Simulation summary

Calculations on monoclinic MoCs$_{2}$O$_{2}$S$_{2}$ (P2$_{1}$/c, #14) with r2SCAN+rVV10 yield an energy above the convex hull of 7 meV per atom, a cohesion energy of 4.53 eV/atom and a density of 3.85 g/cm³.